Calculated properties

Compound  Space group  Case  Method  Remark  Result
Rb3KLi2Y2(O2)F10  C2/c, no. 15  -  r2SCAN+rVV10  -  net magnetization 0.00 Bohr magnetons per atom
sodium nickel rhodium oxide Na4NiRhO6  C2, no. 5  -  r2SCAN+U shifted to the HSE06 gap  -  absorption threshold for vertical transitions at α = 10 μm⁻¹ 1.60 eV; limiting efficiency of a 0.5-micrometre-thick solar cell based on the direct absorption spectrum 30.7 %
Fe6IrPt  P4/mmm  -  r2SCAN  metallic, and in good metals electrons carry most of the heat  ratio of bulk to shear moduli (K/G) 2.62; speed of sound (longitudinal) 5.19 km/s; S-wave velocity V_S 2.61 km/s; v_m 2.93 km/s; Debye temperature T_D 372 K; theoretical minimum κ_L 1.1 W/(m K)
gadolinium tin oxide Gd8Sn3O8  C2/m, no. 12  -  r2SCAN  has imaginary modes; without LO-TO splitting  maximum zone-center phonon frequency (no LO-TO splitting) 547 cm⁻¹
Ag6Cd2HgSn3S6Se6  P1, no. 1  -  PBEsol  -  mixing energy relative to Ag2HgSnS2Se2 and Ag2CdSnS2Se2 in the P1 structure -0.166 meV atom⁻¹
Li2CdSiS4  Pmn21, no. 31  holes  r2SCAN + SOC  -  highest power factor normalised by the relaxation time at 300 K 10 ×10¹⁰ W/(m K² s); highest power factor normalised by the relaxation time at 600 K 17 ×10¹⁰ W/(m K² s); highest power factor normalised by the relaxation time at 900 K 21 ×10¹⁰ W/(m K² s)
cesium potassium scandium arsenide Cs2KScAs2  Ibam, no. 72  -  r2SCAN + SOC  -  VB spin splitting 0.00 meV; k-linear spin-splitting coefficient of the valence band 0.00 eV Å; CB spin splitting 0.00 meV; conduction-band spin-splitting constant α 0.00 eV Å
intermetallic La2Pt3In5  Cmc21, no. 36  -  r2SCAN  -  ρλ product along the least favorable axis 44.1 ×10⁻¹⁶ Ω m²
yttrium scandium oxide Y7ScO12  C2/c, no. 15  (011) surface plane  r2SCAN  -  surface electron affinity (semilocal DFT) 1.62 eV; surface ionisation potential from a semi-local functional 6.16 eV
hexagonal Nb2GaC(0001) on top of cubic LuIr2(111)  -  -  r2SCAN+rVV10  -  work of separation 5.62 J m-2; minimum atom–atom distance between film and substrate 2.69 Å; junction contact potential -0.626 eV
Mo3Te4Se2  P3m1, no. 156  -  HSE06  -  calculated band gap E_g 0.61 eV
LiSbTe3O12  P2  121Sb Mössbauer spectrum  r2SCAN  -  Sb Mössbauer shift δ (w.r.t. InSb) 8.13 mm/s; eQV_zz(Sb) 2.44 mm/s; Sb-site V_zz -5.57 ×10²¹ V/m²; asymmetry parameter of the electric field gradient at Sb 0.07